Simulation summary

Calculations on Ti7Co16Ge8Bi in Fm-3m with r2SCAN, harmonic, at constant volume yield a C_v (r2SCAN, harmonic, T = 298 K) of 736 J/(mol K).
Calculations on Sc4O5 in I4/m with r2SCAN, harmonic, at constant volume yield a C_v (r2SCAN, harmonic, T = 298 K) of 177.3 J/(mol K).
Calculations on Zn3Au2Y in P6/mmm (element: Zn) with r2SCAN, harmonic, at constant volume yield a C_v (r2SCAN, harmonic, T = 298 K) of 145.2 J/(mol K).
Calculations on PrPaO4 in I41/amd with r2SCAN, harmonic, at constant volume yield a C_v (r2SCAN, harmonic, T = 298 K) of 121.2 J/(mol K).
With r2SCAN, harmonic, at constant volume, we obtain for ZrSc2N3 in Immm a C_v (r2SCAN, harmonic, T = 298 K) of 113.4 J/(mol K).
Calculations on Al3Zr12Mg in Im-3m with r2SCAN, harmonic, at constant volume yield a C_v (r2SCAN, harmonic, T = 298 K) of 376 J/(mol K).
Calculations on Au5Pd5Y2 in C2/m with r2SCAN, harmonic, at constant volume yield a C_v (r2SCAN, harmonic, T = 298 K) of 292 J/(mol K).
With r2SCAN, harmonic, at constant volume, we obtain for Rh2As in Fm-3m a C_v (r2SCAN, harmonic, T = 298 K) of 69.6 J/(mol K).
Calculations on Lu3Sc4MgIr8 in Pm-3m with r2SCAN, harmonic, at constant volume yield a C_v (r2SCAN, harmonic, T = 298 K) of 378 J/(mol K).
With r2SCAN+rVV10, harmonic, at constant volume, we obtain for ScBiO4 in P2/c a C_v (r2SCAN, harmonic, T = 298 K) of 115.2 J/(mol K).
Calculations on LaTiSbO6 in P312 with r2SCAN, harmonic, at constant volume yield a C_v (r2SCAN, harmonic, T = 298 K) of 170.1 J/(mol K).
With r2SCAN, harmonic, at constant volume, we obtain for Li3RhAl4 in I4/mmm a C_v (r2SCAN, harmonic, T = 298 K) of 166.4 J/(mol K).
With r2SCAN, harmonic, at constant volume, we obtain for In2Ag3Ca in C2/m a C_v (r2SCAN, harmonic, T = 298 K) of 146.4 J/(mol K).
With r2SCAN, harmonic, at constant volume, we obtain for Mn3N in P6322 a C_v (r2SCAN, harmonic, T = 298 K) of 86.0 J/(mol K).
With r2SCAN, harmonic, at constant volume, we obtain for CsCl-type CoSc a C_v (r2SCAN, harmonic, T = 298 K) of 46.2 J/(mol K).
Calculations on Rh4CaGe2 in P42/mnm with r2SCAN, harmonic, at constant volume yield a C_v (r2SCAN, harmonic, T = 298 K) of 163.8 J/(mol K).
With r2SCAN, harmonic, at constant volume, we obtain for zircon-type BVO (BiVO4) (element: Bi) a C_v (r2SCAN, harmonic, T = 298 K) of 115.8 J/(mol K).
With r2SCAN+rVV10, harmonic, at constant volume, we obtain for CaB2C2 in I4/mcm a C_v (r2SCAN, harmonic, T = 298 K) of 67.5 J/(mol K).
Calculations on alpha-tungsten monoboride (WB) with r2SCAN, harmonic, at constant volume yield a C_v (r2SCAN, harmonic, T = 298 K) of 37.2 J/(mol K). In the lab, it shows a heat capacity of 33.52 J/(mol K) (298.16 K).
Calculations on ZnAg2SiSe2S2 in C2 (element: Zn) with r2SCAN, harmonic, at constant volume yield a C_v (r2SCAN, harmonic, T = 298 K) of 182.4 J/(mol K).
Calculations on Ga5P3Se3 in Pmc21 with r2SCAN+rVV10, harmonic, at constant volume yield a C_v (r2SCAN, harmonic, T = 298 K) of 248 J/(mol K).
With r2SCAN, harmonic, at constant volume, we obtain for MoZrBN in Cmcm a C_v (r2SCAN, harmonic, T = 298 K) of 74.0 J/(mol K).
Calculations on Si2Se in Cmcm with r2SCAN+rVV10, harmonic, at constant volume yield a C_v (r2SCAN, harmonic, T = 298 K) of 62.7 J/(mol K).
With r2SCAN+rVV10, harmonic, at constant volume, we obtain for magnesium metaborate (MgB2O4) in C2/c a C_v (r2SCAN, harmonic, T = 298 K) of 91.7 J/(mol K).
Calculations on Hf5Sn3 in P63/mcm with r2SCAN, harmonic, at constant volume yield a C_v (r2SCAN, harmonic, T = 298 K) of 192.8 J/(mol K).
Calculations on TaTi2S6 in P-31m (at: M) with r2SCAN+rVV10, harmonic, at constant volume yield a C_v (r2SCAN, harmonic, T = 298 K) of 198.9 J/(mol K).
Calculations on Nb3Al5Ga6MgO24 in Cm with r2SCAN, harmonic, at constant volume yield a C_v (r2SCAN, harmonic, T = 298 K) of 686 J/(mol K).
Calculations on Pd2Mg2H in Cmce with r2SCAN, harmonic, at constant volume yield a C_v (r2SCAN, harmonic, T = 298 K) of 102.5 J/(mol K).
With r2SCAN, harmonic, at constant volume, we obtain for Sr6ScAlB6O18 in R-3 (element: Sr) a C_v (r2SCAN, harmonic, T = 298 K) of 531 J/(mol K).
With r2SCAN, harmonic, at constant volume, we obtain for samarium disulfide (SmS2) in C2/m a C_v (r2SCAN, harmonic, T = 298 K) of 68.4 J/(mol K).
With r2SCAN+rVV10, harmonic, at constant volume, we obtain for SnHgAg2SeS3 in Cm a C_v (r2SCAN, harmonic, T = 298 K) of 187.2 J/(mol K).
With r2SCAN+rVV10, harmonic, at constant volume, we obtain for Hg4TeS3 in Pmn21 a C_v (r2SCAN, harmonic, T = 298 K) of 190.4 J/(mol K).